We ran r²SCAN+U on Cs₂Cu₂IrO₆ (cesium copper iridium oxide) in R-3m, no. 166 and found that its quadrupole coupling size (Cu) is 22.6 MHz, its highest NQR line (Cu) is 11.3 MHz, its field gradient Vzz (O) is 7.14 ×10²¹ V/m², its field gradient's asymmetry (O) is 0.16, its quadrupole coupling size (O) is 4.42 MHz and its highest NQR line (O) is 1.32 MHz.